Computed values

In2Ba3As4 (C2/c), at 600 kelvin by r²SCAN+rVV10 → third- to second-order force ratio F_3/F_2 in percent at classical thermal displacements 28, % of heat-carrying phonon scattering from 4ph processes 19, off-diagonal contribution to lattice thermal conductivity in percent 29
InTaTi6 (R-3m) by r2SCAN meta-GGA → unscreened Drude ħω_p 2.46 eV, lowest bare plasma energy over all polarisations 2.22 eV, ħω of the lowest plasmon 17.26 eV, solar absorptance at zero transmittance 45 %, fraction of daylight transmitted by a 10-nm-thick film 26 %, bandwidth of hyperbolic dispersion 0.00 eV
MoTl2KCl6 (R-3m) by r²SCAN+U+rVV10 → principal EFG component V_zz at the K site -1.78 ×10²¹ V/m², (V_xx − V_yy)/V_zz at the K site 0.00, abs(C_Q) for K 2.59 MHz, highest ν_NQR(K) 1.30 MHz
InZr4 (Imma) by r2SCAN meta-GGA → dip position in the reflection spectrum 390 nm, dip reflectance 50 %
Ni4Mg4Y3 (Immm) by r2SCAN meta-GGA → shortest Mg–Ni bond length 2.60 Å, shortest Ni–Ni bond length 2.61 Å, shortest Y–Ni bond length 2.86 Å
GeSi7 (P-43m) by r2SCAN meta-GGA → Si rms displacement ⟨u²⟩^(1/2) per Cartesian component at 0 K 4.8 pm, Si rms displacement ⟨u²⟩^(1/2) per Cartesian component at 300 K 7.7 pm, Ge rms displacement ⟨u²⟩^(1/2) per Cartesian component at 0 K 4.0 pm, Ge rms displacement ⟨u²⟩^(1/2) per Cartesian component at 300 K 7.7 pm
triclinic tungsten(VI) oxide (P-1), N replacing O (NO), atomic position 2i: 0.22, 0.03, 1.01 by r²SCAN with HSE06 band edges → number of unpaired electrons (q = +1) 2, number of unpaired electrons (q = -1) 0.00
GaIr2RhSc4 (R-3m) by r2SCAN meta-GGA → average Bader charge of Sc 1.59 e, average Bader charge of Rh -1.36 e, average Bader charge of Ir -2.13 e, average Bader charge of Ga -0.75 e
MnRb2GeI6 (P1) by r²SCAN+U+rVV10 shifted to the HSE06 gap → absorption threshold for vertical transitions at α = 1 μm⁻¹ 3.32 eV, computed absorption onset energy minus bandgap 0.20 eV, absorption threshold for vertical transitions at α = 10 μm⁻¹ 3.42 eV, α at 589 nm (direct transitions only) 0.00 per μm, ideal solar cell efficiency η (thickness L = 0.5 μm, direct absorption) 2.0 %
Ni3K2F8 (C2/m), at 300 kelvin by r²SCAN+U → frequency ω at which the normalized cumulative κ_L reaches 50% 48 cm^-1, frequency ω at which the normalized cumulative κ_L reaches 90% 134 cm^-1
C8H7N5O2 (P-1) by r²SCAN+rVV10 → m_e* (DOS) 8.0 m₀, conduction-band effective DOS at 300 K 5.6e+20 cm⁻³, CB1–CB2 separation 0.14 eV, effective mass (holes) 9.5 m₀, hole density-of-states effective mass 10 m₀, effective density of states in the valence band at 300 K 8e+20 cm⁻³
CdAg2GeS4 (I-42m) by r2SCAN meta-GGA → wavenumber of the lowest-lying optical phonon at the Brillouin zone centre (negative if imaginary) 34.85 cm^-1